Computed values

We ran r²SCAN on Ba2CaPt4In3 [P-4m2] and found that its Ba 5p orbital occupancy per atom is 6.0, its occupied Ba 5p band center relative to the Fermi level is -13.77 eV, its Pt 5d orbital occupancy per atom is 9.3, its occupied Pt 5d band center relative to the Fermi level is -2.94 eV, its In 5s orbital occupancy per atom is 1.4 and its occupied In 5s band center relative to the Fermi level is -5.72 eV.